Simulation summary

1. MgCd<sub>3</sub>O<sub>4</sub> (magnesium cadmium oxide) in Pmmm, #47, Li substituting for Mg: r2SCAN with HSE06 band edges (0/-) thermodynamic transition level above the valence band edge 0.01 eV, (0/-) thermodynamic transition level below the conduction band edge 1.27 eV
2. β-silicon nitride, Ta in an interstitial position: DD-RSH-CAM (+/0) thermodynamic transition level above the valence band edge 4.53 eV, (+/0) thermodynamic transition level below the conduction band edge 2.39 eV, (0/-) thermodynamic transition level above the valence band edge 6.07 eV, (0/-) thermodynamic transition level below the conduction band edge 0.84 eV
3. lithium hexafluoroaluminate in Pna2<sub>1</sub>, #33, Mg substituting for Al: r2SCAN with HSE06 band edges (remark: further charges may be stable) (0/-) thermodynamic transition level above the valence band edge 3.32 eV, (0/-) thermodynamic transition level below the conduction band edge 7.38 eV
4. BiIn<sub>2</sub>GaS<sub>6</sub> (bismuth indium gallium sulfide) in P2<sub>1</sub>/m, #11, In antisite on the Bi site: HSE06 (remark: further charges may be stable) (0/-) thermodynamic transition level above the valence band edge 2.02 eV, (0/-) thermodynamic transition level below the conduction band edge 0.70 eV, (-/2-) thermodynamic transition level above the valence band edge 2.26 eV, (-/2-) thermodynamic transition level below the conduction band edge 0.46 eV
5. alumina in Pbcn, #60, Si substituting for Al: HSE06 (+/-) thermodynamic transition level above the valence band edge 6.52 eV, (+/-) thermodynamic transition level below the conduction band edge 0.97 eV
6. yttrium sulfide in Pnma, #62, S self-interstitial: r2SCAN with HSE06 band edges (remark: further charges may be stable) (2+/0) thermodynamic transition level above the valence band edge 0.75 eV, (2+/0) thermodynamic transition level below the conduction band edge 0.70 eV
7. SrMg<sub>3</sub>TiN<sub>4</sub> (strontium magnesium titanium nitride) in I4<sub>1</sub>/a, #88, N vacancy, crystallographic site 16f, atomic coordinates (0.08, 0.08, 0.69): r2SCAN with HSE06 band edges (0/-) thermodynamic transition level above the valence band edge 2.98 eV, (0/-) thermodynamic transition level below the conduction band edge 0.61 eV
8. Mg<sub>8</sub>B<sub>5</sub>N<sub>10</sub>I in Imma, #74, H in an interstitial position: r2SCAN with HSE06 band edges (+/-) thermodynamic transition level above the valence band edge 2.83 eV, (+/-) thermodynamic transition level below the conduction band edge 1.10 eV
9. amorphous La–Al–O (20 at.% La, 20 at.% Al and 60 at.% O), Li in an interstitial position, avg. over sites: r2SCAN (remark: the same calculation in HSE06 failed its lab check; a learned potential made the glass) (+/0) thermodynamic transition level above the valence band edge 3.83 eV
10. silver orthosilicate in P4<sub>2</sub>/n, #86, Cl substituting for O: r2SCAN with HSE06 band edges (remark: further charges may be stable) (+/0) thermodynamic transition level above the valence band edge 1.71 eV, (+/0) thermodynamic transition level below the conduction band edge 0.14 eV
11. ZnAl<sub>2</sub>GeN<sub>4</sub> in I-42m, #121, Mg substituting for Al: r2SCAN with HSE06 band edges (remark: further charges may be stable) (0/-) thermodynamic transition level above the valence band edge 0.79 eV, (0/-) thermodynamic transition level below the conduction band edge 3.44 eV
12. BaCuSeF in P4/nmm, #129, Br substituting for Se: r2SCAN with HSE06 band edges (+/-) thermodynamic transition level above the valence band edge 2.01 eV, (+/-) thermodynamic transition level below the conduction band edge 0.54 eV